According to r²SCAN with independent particles and r²SCANh's gap, at 589 nm, orthorhombic Ba3Ta2O5N2 (Cmc2_1, orthorhombic) (gap: own, wavelength: 589, thickness: 500) has a n at 589 nm (for ħω < direct Eg) of 2.44 and a double refraction at 589 nm (if that is longer than the direct-gap wavelength) of 0.360.